Q: What does r2SCAN give for Cu3ZrSi2 (space group C2/m, #12)?
A: The volume of the conventional unit cell (24 atoms) is 335.8 Å³ and the volume per atom is 13.99 Å³.

Q: What does r2SCAN give for Li2MoF6 (space group P312)?
A: The volume of the conventional unit cell (Z = 1) is 98.45 Å³.

Q: What does revPBE+D3(BJ) give for Cu3PSb (space group P-6m2, #187)?
A: The volume of the conventional unit cell is 89.49 Å³ and the number of formula units Z is 1.

Q: What does PBEsol give for SnNi4Si3 (space group Pmm2, #25)?
A: The volume of the conventional unit cell is 100.8 Å³, the number of formula units Z is 1 and the volume per atom is 12.60 Å³.

Q: What does PBEsol give for Ga3Co2Ti (space group Cmcm, #63)?
A: The volume of the conventional unit cell is 326.7 Å³, the number of formula units Z is 4 and the volume per atom is 13.61 Å³.

Q: What does r2SCAN give for Li2SeO4·H2O (space group P21, #4)?
A: The volume of the conventional unit cell is 223.8 Å³ and the number of formula units Z is 2.

Task: estimate the r²SCAN+rVV10 result for C2H12N2O7P2 (space group P-1).
Answer: volume of the conventional unit cell 429.5 Å³ and number of formula units Z 2

Q: What does PBE give for CdMgGe (space group I-4m2, #119)?
A: The volume of the conventional unit cell is 143.0 Å³ and the number of atoms in the cell is 6.

Task: estimate the MACE-MPA-0 (machine-learned potential) result for NbBAsO (space group P4/nmm, #129).
Answer: volume of the conventional unit cell (Z = 2) 102.2 Å³

Q: What does PET-OMAD-S+D3(BJ) (machine-learned potential) give for GaIn2As3 (space group Imm2, #44)?
A: The volume of the conventional unit cell is 305.8 Å³ and the number of atoms in the cell is 12.

Q: What does PET-OMAD-S (machine-learned potential) give for ordered Ti1.5Hf1.5N4 (space group Imm2, #44)?
A: The volume of the conventional unit cell is 330.7 Å³ and the number of atoms in the cell is 28.

Task: estimate the r²SCAN+U result for GaCrB2O6 (space group R-3, #148).
Answer: volume of the conventional unit cell (hexagonal axes) 258.9 Å³ and number of atoms in the cell 30

Q: What does MACE-MPA-0 (machine-learned potential) give for CoRu3 (space group C2/m)?
A: The volume of the conventional unit cell is 106.3 Å³ and the number of atoms in the cell is 8.

Q: What does PBE give for cubic double perovskite TaScBa2O6?
A: The volume of the conventional unit cell (Z = 4) is 572.6 Å³.

Task: estimate the r2SCAN result for Al3Ni5 (space group Cmmm, #65).
Answer: volume of the conventional unit cell (Z = 2) 181.4 Å³

Q: What does r2SCAN give for NiFeZr (space group Imma, #74)?
A: The volume of the conventional unit cell is 172.3 Å³ and the number of formula units Z is 4.